Calculated properties

La₃Sb₂Te in Immm by r²SCAN+rVV10 => imaginary part of the interband dielectric function at 3 eV 9.9, imaginary part of the interband dielectric function at 5 eV 8.8
Al₄AuErGe₂ in R3̄m by r2SCAN => volume per atom 19.5 Å^3/atom
Cd(0001) on Ti₂N(110) by r²SCAN+rVV10 => work of interfacial separation per unit area 2.38 J/m2, work of adhesion Wad (at most 2γ_metal) 0.92 J/m2, wetting angle 0 degrees, equilibrium interface separation deq 1.83 Å
CrTi₂Si₆ in C222 by r2SCAN => resistivity × MFP, worst axis 24.1 ×10⁻¹⁶ Ω m²
Mo(111)/monolayer GeS by r²SCAN+rVV10 (remark: the sheet didn't stay whole) => unrelaxed separation energy per unit area 4.809 J/m2, interfacial separation d_int 1.373 Å, contact work function 4.003 eV, change in E_vac after adding the 2D layer 0.730 eV
Cu₅O₁₃P₃ in P2₁/m by r2SCAN => d ln M/d ln V -0.01, bulk modulus 67.6 GPa
Au(111) on KBr(001) by r²SCAN+rVV10 (remark: this method failed a lab check: a work of adhesion's change between two substrates) => work of interfacial separation per unit area 0.43 J/m2, work of adhesion Wad (at most 2γ_metal) 0.43 J/m2, wetting angle 130 degrees
Y5Bi in Cmmm by r2SCAN => volume-specific absorption cross-section σ_abs/V of a small sphere in H₂O (400–700 nm) 19 μm²/μm³, volume-specific absorption cross-section σ_abs/V of a small sphere in H₂O (700–1350 nm) 6.2 μm²/μm³